Q: What does HSE06 hybrid DFT give for RaNiAtO6 (C2)?
A: The largest magnitude of the magnetisation integrated over one Ni-centred atomic sphere is 0.91 μ_B.

Q: What does HSE06 hybrid DFT give for F6Fe2Fr (I41/amd, no. 141)?
A: The largest magnitude of the magnetisation integrated over one Fe-centred atomic sphere is 3.84 μ_B and the largest magnitude of the magnetisation integrated over one F-centred atomic sphere is 0.11 μ_B.

Task: estimate the HSE06 hybrid DFT result for O4Pt (C2/m, no. 12).
Answer: largest magnitude of the magnetisation integrated over one O-centred atomic sphere 0.56 μ_B

Q: What does HSE06 hybrid DFT give for F7MnRb3 (P4/mbm, no. 127)?
A: The largest magnitude of the magnetisation integrated over one Mn-centred atomic sphere is 2.53 μ_B.